Calculated properties

| Crystal | Space group | Functional | Result |
|---|---|---|---|
| Ga<sub>2</sub>InN<sub>2</sub>As | P3m1, No. 156 | DFT (PBEsol) | volume of the unit cell 97.05 Å³; number of atoms in the cell 6 |
| LiCl·H2O | P2/c | r2SCAN meta-GGA | volume of the unit cell (Z = 4) 222.4 Å³; volume per atom 11.12 Å³ |
| trigonal Se | P3221 | PET-OMat-S (machine-learned potential) | volume of the unit cell (3 atoms) 89.47 Å³; volume per atom 29.82 Å³ |
| SnNa<sub>4</sub>S<sub>4</sub> | P-42<sub>1</sub>c, No. 114 | DFT (PBEsol) | volume of the unit cell (Z = 2) 421.2 Å³ |
| LaPtAs | P63/mmc | r2SCANh | volume of the unit cell (12 atoms) 269.3 Å³ |
| shortite Na<sub>2</sub>Ca<sub>2</sub>C<sub>3</sub>O<sub>9</sub> | - | r2SCAN meta-GGA | volume of the unit cell (Z = 2) 385.0 Å³ |
| Ag23Hg(CO4)(AsO4)7 | P1 | r2SCAN meta-GGA | volume of the unit cell (Z = 1) 909.4 Å³ |
| CSi<sub>3</sub> | R3, No. 146 | PET-OMAD-S (machine-learned potential) | volume of the unit cell (hexagonal axes) 523.2 Å³; number of atoms in the cell 36 |